Calculated properties

SnScCuS3 [P21/m, no. 11] / HSE06 / theoretical Eg 1.8 eV
TaLaON2 [P21/c, no. 14] / r2SCAN / electron density-of-states effective mass 0.79 m₀ / Nc at 300 K 1.8e+19 per cm³ / ΔE to next CB 0.12 eV / effective mass of a hole (m*h) 2.2 m₀ / hole density-of-states effective mass 3.9 m₀ / effective density of states at the valence band edge at 300 K 1.9e+20 per cm³
Al3GaO6 [R-3, no. 148], holes / r²SCAN with spin–orbit coupling / thermopower S with 1e+18 carriers/cm³ at 600 K 837 μV K⁻¹ / thermopower S with 1e+19 carriers/cm³ at 600 K 638 μV K⁻¹ / thermopower S with 1e+20 carriers/cm³ at 600 K 440 μV K⁻¹ / thermopower S with 1e+21 carriers/cm³ at 600 K 243 μV K⁻¹
In2Ba3O6 [I4/mmm, no. 139], Mg substitutional on In (MgIn) / r²SCAN with HSE06 band edges / ZPL energy for electron capture by the 0 charge state 1.42 eV / reorganization energy for electron capture by the q = 0 defect 0.82 eV / avg. phonon energy (e⁻ capture at q = 0) 47 meV / lower-bound estimate of the Huang–Rhys parameter S for electron trapping in charge state 0 17.3 / classical electron capture barrier for charge state 0 0.11 eV / luminescence band maximum for radiative capture of an electron by the defect with charge 0 0.60 eV
C4H8K2N4NiO10(0 1 1) surface [P21/c, no. 14], 2 H termination above H, from the bulk band edges / r²SCAN+U+rVV10 / valence band maximum below the vacuum level 4.7 eV
Tl2Pb(SeO4)2 [R-3m] / r²SCAN+rVV10 / distance to the convex hull 0.0 meV/atom / atomisation energy per atom 3.79 eV per atom / theoretical density 7.21 g/cm3 / formation energy per atom including spin-orbit coupling -0.962 eV per atom
NiMg7O8 [P4/mmm, no. 123] / HSE06 / ion-clamped dielectric constant 3.23 / index of refraction 1.80 / birefringence Δn 0.024 / sub-gap reflectivity R 0.081 / αe 15.1 Å³ per formula unit
MoMgNaF6 [P-31c, no. 163] / HSE06 / theoretical Eg 4.6 eV